1. Sr₂MnHgO₂Se₂ (Cm): r2SCAN+rVV10 (remark: doubtful) direction-averaged hole mass mh (harmonic mean) 3.534 m_e
2. CsRb₃S₂ (P4̄m2): optB88-vdW direction-averaged hole mass mh (harmonic mean) 2.143 m_e
3. Ca₃Hf₂SnN₆ (C2/m): PBEsol direction-averaged hole mass mh (harmonic mean) 0.432 m_e, isotropic shear modulus μ (Hill approximation) 118.1 GPa, VRH Young's modulus 287.7 GPa, frequency of the highest optical mode at Γ in the computed cell 613.4 1/cm, mixing enthalpy with respect to R3̄m CaHfN₂ and R3̄m CaSnN₂ 46.47 meV per atom, Poisson's ratio (Hill) 0.218
4. BaSrZn₄O₆ (C2/m): PBEsol (remark: doubtful) direction-averaged hole mass mh (harmonic mean) 0.960 m_e
5. RbZnInBr₆ (P312): optPBE-vdW direction-averaged hole mass mh (harmonic mean) 1.681 m_e
6. rhombohedral S (R3̄), at 1.5 GPa: LDA direction-averaged hole mass mh (harmonic mean) 1.153 m_e
7. Y₂OS₂ (Cmc2₁): rVV10 (remark: doubtful) direction-averaged hole mass mh (harmonic mean) 1.407 m_e
8. Al₂GaTe₃ (C2/m): MGGAC direction-averaged hole mass mh (harmonic mean) 0.643 m_e